First-principles data

crystal & symmetry & method & remark & result \\
\hline
K₂LaAlTe₄ & C2/m, No. 12 & GGA-PBE & - & unit-cell volume 575.0 Å³; number of formula units Z 2; volume per atom 35.94 Å³ \\
HfTiO4 & I41/amd & LDA & - & unit-cell volume 281.0 Å³; number of atoms in the cell 24; volume per atom 11.71 Å³ \\
Li₄ZrS₄ & I4̄2m, No. 121 & r²SCAN & - & unit-cell volume 397.1 Å³; number of atoms in the cell 18 \\
Ni₃PdO₄ & Fmmm, No. 69 & r²SCAN & - & unit-cell volume (Z = 4) 332.6 Å³ \\
AuInSn & F4̄3m, No. 216 & GGA-PBEsol & - & unit-cell volume (12 atoms) 289.0 Å³; volume per atom 24.09 Å³ \\
Ca₁₉CrS₂₀ & Aem2, No. 39 & r²SCAN & - & unit-cell volume (Z = 4) 3646 Å³ \\
WCrB₂ & I4₁md, No. 109 & SevenNet-l3i5 (machine-learned potential) & - & unit-cell volume (16 atoms) 152.6 Å³ \\
Hf3SnO8 & Amm2 & GGA-PBE & - & unit-cell volume (24 atoms) 275.9 Å³ \\
MoCoGaC & P6₃mc, No. 186 & HSE & - & unit-cell volume 92.88 Å³; number of atoms in the cell 8; volume per atom 11.61 Å³ \\
Y₂In₄O₉ & P3̄, No. 147 & r²SCAN & - & unit-cell volume (30 atoms) 400.2 Å³ \\
CaAg₂VO₄ & P1̄, No. 2 & r²SCAN+U & - & unit-cell volume 437.1 Å³; number of atoms in the cell 32 \\
ZnSb₂F₁₂ & R3̄, No. 148 & r²SCAN+rVV10 & - & unit-cell volume (hexagonal axes, 45 atoms) 576.0 Å³ \\
D022 MoNi₃ & - & EAM (force field) & - & unit-cell volume (8 atoms) 94.94 Å³; volume per atom 11.87 Å³ \\
Cu₂ZnSiTe₂S₂ & C2, No. 5 & r²SCANh & - & unit-cell volume 350.1 Å³; number of formula units Z 2 \\
ZnW₂O₅ & R3m, No. 160 & r²SCAN & - & unit-cell volume (hexagonal axes, Z = 24) 2158 Å³ \\
AlB₂P₃ & I4̄m2, No. 119 & r²SCAN & - & unit-cell volume (12 atoms) 171.9 Å³ \\
Ag3AsO4 & R3c & HSE & doubtful & unit-cell volume (hexagonal axes, 48 atoms) 712.2 Å³ \\
PbSnBr₂I₂ & R3m, No. 160 & rev-vdW-DF2 & - & unit-cell volume (hexagonal axes) 685.2 Å³; number of formula units Z 3 \\
Zr₆FeHg₅ & Immm, No. 71 & r²SCAN & - & unit-cell volume 493.8 Å³; number of atoms in the cell 24; volume per atom 20.57 Å³ \\
LuAuSe₂ & C2/m, No. 12 & r²SCAN+rVV10 & - & unit-cell volume (Z = 2) 208.5 Å³ \\
BaVN₃ & Cmcm, No. 63 & GGA-PBEsol & - & unit-cell volume 304.9 Å³; number of formula units Z 4; volume per atom 15.24 Å³ \\
CaAuSn & Imm2, No. 44 & GGA-PBE & - & unit-cell volume (12 atoms) 295.0 Å³; volume per atom 24.58 Å³ \\
phenanthrene (C₁₄H₁₀) & - & rVV10 & - & unit-cell volume (48 atoms) 453.2 Å³ \\
Rb₃LaSb₂O₆ & P3̄m1, No. 164 & HSE & - & unit-cell volume 260.3 Å³; number of atoms in the cell 12; volume per atom 21.69 Å³ \\
MgPdRh₂O₆ & Cmmm, No. 65 & r²SCAN & - & unit-cell volume 219.2 Å³; number of formula units Z 2 \\
SnS2 & I-42d & PET-MAD-S 1.6 (machine-learned potential) & doubtful: it relaxed to a cell whose proportions differ from the given one's by over 8% & unit-cell volume 338.7 Å³; number of atoms in the cell 12; volume per atom 28.23 Å³ \\
FePtPdNi & R3m & EAM (force field) & - & unit-cell volume (hexagonal axes, Z = 3) 154.9 Å³ \\
Cs₃Pb₄CuF₁₂ & I4̄2m, No. 121 & HSE & - & unit-cell volume 944.0 Å³; number of atoms in the cell 40 \\
Al₄GeO₈ & C2/m, No. 12 & GGA-PBEsol & - & unit-cell volume (26 atoms) 259.2 Å³; volume per atom 9.970 Å³ \\
NbNi4 & R-3m & r²SCAN+rVV10 & - & unit-cell volume (hexagonal axes) 181.0 Å³; number of atoms in the cell 15; volume per atom 12.06 Å³ \\
Ti₃Mn₃InP & Amm2, No. 38 & PET-OMat-S (machine-learned potential) & - & unit-cell volume (Z = 2) 225.8 Å³ \\
ordered chalcopyrite ZnSnP₂ & - & PET-OMat-S (machine-learned potential) & - & unit-cell volume 371.4 Å³; number of atoms in the cell 16 \\